SrSnO3/KNb0.75Ta0.25O3 interface, (001) orientation, at the in-plane lattice constant of KTaO3 by a dielectric-dependent hybrid + SOC (remark: this method failed a lab check: barrier for electrons) → band offset CBM(KTa0.25Nb0.75O3) − CBM(SrSnO3) -0.889 eV
KTaO3/YScO3 interface, (001) orientation, at the in-plane lattice constant of KTaO3 by a dielectric-dependent hybrid + SOC (remark: this method failed a lab check: barrier for electrons) → band offset CBM(YScO3) − CBM(KTaO3) 2.80 eV
Al0.0625In0.9375As/In0.25Al0.75As0.4375Sb0.5625 interface, (001) orientation, at the in-plane lattice constant of GaSb by HSE06 + SOC → band offset CBM(In0.25Al0.75As0.4375Sb0.5625) − CBM(In0.9375Al0.0625As) 1.131 eV, band offset VBM(In0.9375Al0.0625As) − VBM(In0.25Al0.75As0.4375Sb0.5625) -0.120 eV, calculated energy gap of Al0.0625In0.9375As 0.359 eV, calculated energy gap of In0.25Al0.75As0.4375Sb0.5625 1.371 eV
PbGeO3/NaSbO3 interface, (001) orientation, at the in-plane lattice constant of SrGeO3 by a dielectric-dependent hybrid + SOC (remark: this method failed a lab check: barrier for electrons) → band offset CBM(NaSbO3) − CBM(PbGeO3) 1.22 eV
Ge0.625Si0.375/Ge interface, (001) orientation, at the in-plane lattice constant of Si0.5Ge0.5 by HSE06 + SOC → band offset CBM(Ge) − CBM(Si0.375Ge0.625) 0.136 eV, band offset VBM(Si0.375Ge0.625) − VBM(Ge) -0.391 eV, calculated energy gap of Ge0.625Si0.375 0.936 eV, calculated energy gap of Ge 0.681 eV
Ca0.5Sr0.5SnO3/KNb0.5Ta0.5O3 interface, (001) orientation, at the in-plane lattice constant of SrTiO3 by a dielectric-dependent hybrid + SOC (remark: this method failed a lab check: barrier for electrons) → band offset CBM(KTa0.5Nb0.5O3) − CBM(Sr0.5Ca0.5SnO3) -1.107 eV
In0.1875Ga0.8125As0.0625Sb0.9375/Ga0.3125Al0.6875Sb interface, (001) orientation, at the in-plane lattice constant of GaSb by HSE06 + SOC → band offset CBM(Al0.6875Ga0.3125Sb) − CBM(In0.1875Ga0.8125As0.0625Sb0.9375) 0.621 eV, band offset VBM(In0.1875Ga0.8125As0.0625Sb0.9375) − VBM(Al0.6875Ga0.3125Sb) 0.335 eV, calculated energy gap of In0.1875Ga0.8125As0.0625Sb0.9375 0.380 eV, calculated energy gap of Ga0.3125Al0.6875Sb 1.34 eV
Ga0.1875In0.8125Sb/Ga0.375In0.625Sb interface, (001) orientation, at the in-plane lattice constant of InSb by HSE06 + SOC (remark: a layer has next to no gap) → band offset CBM(In0.625Ga0.375Sb) − CBM(In0.8125Ga0.1875Sb) -0.048 eV, band offset VBM(In0.8125Ga0.1875Sb) − VBM(In0.625Ga0.375Sb) -0.053 eV, calculated energy gap of Ga0.1875In0.8125Sb -0.034 eV, calculated energy gap of Ga0.375In0.625Sb -0.135 eV
InAs0.625P0.375/CdS0.6875Se0.3125 on CdS0.6875Se0.3125(110) by HSE06 + SOC (remark: this method failed a lab check: barrier for electrons) → band offset CBM(CdS0.6875Se0.3125) − CBM(InAs0.625P0.375) 0.032 eV
Ge0.6875Si0.3125/Ge interface, (001) orientation, at the in-plane lattice constant of Ge by HSE06 + SOC → band offset CBM(Ge) − CBM(Si0.3125Ge0.6875) 0.151 eV, band offset VBM(Si0.3125Ge0.6875) − VBM(Ge) -0.189 eV, calculated energy gap of Ge0.6875Si0.3125 0.753 eV, calculated energy gap of Ge 0.716 eV
GaP0.75As0.25/AlP0.5As0.5 interface, (001) orientation, at the in-plane lattice constant of GaP0.75As0.25 by HSE06 + SOC → band offset CBM(AlAs0.5P0.5) − CBM(GaAs0.25P0.75) -0.554 eV, band offset VBM(GaAs0.25P0.75) − VBM(AlAs0.5P0.5) 0.410 eV, calculated energy gap of GaP0.75As0.25 2.09 eV, calculated energy gap of AlP0.5As0.5 1.94 eV
GaAs/Al0.8125In0.1875P interface, (001) orientation, at the in-plane lattice constant of GaAs by HSE06 + SOC → band offset CBM(In0.1875Al0.8125P) − CBM(GaAs) -0.137 eV, band offset VBM(GaAs) − VBM(In0.1875Al0.8125P) 0.872 eV, calculated energy gap of GaAs 1.304 eV, calculated energy gap of Al0.8125In0.1875P 2.039 eV